Within DFT-r2SCAN, CoRu3As8 (space group P2/m) is found to have a net moment of 0.00 μB/atom.